{"compound": "monoclinic NaAg2I3", "space_group": "Cc", "method": "r²SCAN+rVV10", "field gradient Vzz (Na) [×10²¹ V/m²]": -0.14, "field gradient's asymmetry (Na)": 0.67, "quadrupole coupling size (Na) [MHz]": 0.353, "highest NQR line (Na) [MHz]": 0.189}
{"compound": "rhombohedral Au2Sn3", "space_group": "R-3c", "method": "OFR2", "density of states within about 0.4 eV of the Fermi level [states/eV per atom]": 0.445}